GGA-PBEsol gives RuCa2LiO6 (I4/m) (remark: another spin order may be lower) a magnetic moment of 0.72 μB/formula unit.

r²SCAN gives PbPd6MgB (F-43m) a magnetic moment of 0.00 μB/formula unit.

PBE+U gives Cs2Rb6VO6 (P63cm) a magnetic moment of 0.04 μB/formula unit.

r2SCAN+U gives Co3As2O6 (I-43m) a magnetic moment of 0.00 μB/formula unit.

r²SCAN predicts that LaFeO3 (Pm-3m) (remark: another spin order may be lower) has a magnetic moment of 4.07 μB/formula unit.

r²SCAN gives Ge5O8 (P21/c) a magnetic moment of 0.00 μB/formula unit.

r2SCAN+rVV10 gives InLa2Te4Cl (Pbam) a magnetic moment of 0.00 μB/formula unit.

r²SCAN predicts that Ti2PdPtAl2 (P-6m2) has a magnetic moment of 0.00 μB/formula unit.

BEEF-vdW predicts that CsLiTeO3 (R3m) has a magnetic moment of 0.00 μB/formula unit.

DFT-LDA gives Fe3C (Pnma) a magnetic moment of 5.39 μB/formula unit.

r²SCAN predicts that ZrMgPbF8 (C2/c) has a magnetic moment of 0.00 μB/formula unit.

r2SCAN+U predicts that Li12Fe4(HPO4)3(NO3)(PO4)4(OH) (P1) has a magnetic moment of 0.00 μB/formula unit.

r2SCAN+U gives NbNiLiO4 (P4122) a magnetic moment of 0.00 μB/formula unit.

r2SCAN+U gives MnAgHF6 (P1) a magnetic moment of 3.00 μB/formula unit.

r²SCAN gives MgNa3H5 (P4/mbm) a magnetic moment of 0.00 μB/formula unit.

r²SCAN gives Ir4La9RbO24 (I4/m) a magnetic moment of 0.00 μB/formula unit.

GGA-PBEsol predicts that Co2Ta (I4/mmm) (remark: other calculations of this phase find no net moment) has a magnetic moment of 1.64 μB/formula unit.

r²SCAN gives PtPu2 (Pnma) a magnetic moment of 11.62 μB/formula unit.

r²SCAN predicts that La2Y2O5(O2) (C2/m) has a magnetic moment of 0.00 μB/formula unit.

GGA-PBEsol gives InAuPtYb (F-43m) a magnetic moment of 0.00 μB/formula unit.

r²SCAN gives BiSnLa (P4/nmm) a magnetic moment of 0.00 μB/formula unit.

r²SCAN predicts that BeZn4O5 (I-4) has a magnetic moment of 0.00 μB/formula unit.

r²SCAN gives InLa3O6 (R-3) a magnetic moment of 0.00 μB/formula unit.

r2SCAN+U predicts that Mn3Ca5O8 (F222) (remark: the magnetic order is undecided) has a magnetic moment of 5.00 μB/formula unit.

r2SCAN+rVV10 gives Tl4SeCl2 (Cc) a magnetic moment of 0.00 μB/formula unit.

PBE+U gives Sr3MgCrO6 (C2/c) (remark: another spin order may be lower) a magnetic moment of 2.00 μB/formula unit.

r²SCAN gives CrTa4Si3 (I4/mcm) a magnetic moment of 0.00 μB/formula unit.

r2SCAN+rVV10 predicts that Pb7As6O21Cl2 (P63/m) has a magnetic moment of 0.00 μB/formula unit.

r²SCAN gives TiAg7K24F48 (P-1) (remark: the magnetic order is undecided) a magnetic moment of 9.00 μB/formula unit.

r2SCAN+rVV10 gives Ag3Pd4H3 (R-3m) a magnetic moment of 0.00 μB/formula unit.

BEEF-vdW predicts that Pb3Y5 (P63/mcm) has a magnetic moment of 0.00 μB/formula unit.

r²SCAN predicts that RuLu2O5 (Cm) (remark: the magnetic order is undecided) has a magnetic moment of 0.12 μB/formula unit.